First-principles data

1. Rb4AgAuSb2 (space group C2/m): r2SCAN+rVV10 energy above the ground-state hull 0.0 meV per atom, cohesive energy of the solid 2.51 eV atom⁻¹, mass per unit volume 5.06 g cm⁻³, SOC-corrected formation energy -0.518 eV atom⁻¹